Compound; Space group; Method; Formation energy per atom [eV per atom]
Hf2MnFe2Ga; Cmcm; r²SCAN; -0.3